PBE+D3 gives BaMn2P2 (I4/mmm) an elastic constant C33 of 124 GPa, an elastic constant C44 of 57.6 GPa and an elastic constant C66 of 88.5 GPa.